First-principles data

When conduction-band electrons in alpha-magnesium sesquicarbide is calculated with r2SCAN + spin-orbit coupling, the (S²σ/τ)_max at T = 300 K is 7.4 ×10¹⁰ W/(m K² s), the (S²σ/τ)_max at T = 600 K is 21 ×10¹⁰ W/(m K² s) and the (S²σ/τ)_max at T = 900 K is 38 ×10¹⁰ W/(m K² s).